According to PBEsol, monoclinic AgTe$_{2}$S (No. 8) has a unit-cell volume (Z = 2) of 198.2 Å³.
At the r2SCAN+rVV10 level, cubic CsTaO$_{3}$ (No. 227) shows a unit-cell volume of 1266 Å³ and a number of atoms in the cell of 80.
According to r²SCAN, rhombohedral Li$_{6}$YSb$_{3}$ (No. 166) has a unit-cell volume (hexagonal axes, Z = 3) of 593.4 Å³.
According to r²SCAN, rhombohedral CeB$_{2}$C (No. 166) has a unit-cell volume (hexagonal axes, Z = 9) of 428.8 Å³ and a volume per atom of 11.91 Å³.